Calculated properties

Compound & Symmetry & System & Theory & Calculated band gap [eV] \\
\hline
LuCu6N8 & Fm-3m, no. 225 & with the lattice vectors of LuCu6O8 & SCAN & 0.00 \\
La2Pd2Cu & Immm & (100) surface, 9.1 Å film & HISS+SOC & 0.00 \\
Pt3Ni7 & Pmm2, no. 25 & (110) facet, 4.2 Å thick & r²SCAN & 0.00 \\
Mo2Ru2CoIrSi6 & Fmm2, no. 42 & [010]–[001] shear strain: +3.6% & optB88-vdW & 0.00 \\
YScGe2O7 & C2, no. 5 & - & r2SCANh & 5.71 \\
rhombohedral KNbO3 & R3m & - & HSE06 & 3.90 \\
Pt2B & P63/mmc, no. 194 & - & PBEsol+SOC & 0.00 \\
Te2O3F3 & R-3, no. 148 & - & HSE06 & 3.78 \\